First-principles data

Formula; Space group; Method; Result
monoclinic Bi2Te3; No. 12; r2SCAN+rVV10; "⟨V_Bader⟩(Bi) 27.8 Å³; ⟨V_Bader⟩(Te) 40.5 Å³"
orthorhombic AgBiZrS4; No. 74; HSE06+SOC; n_i(900 K) 2.4e+16 cm^-3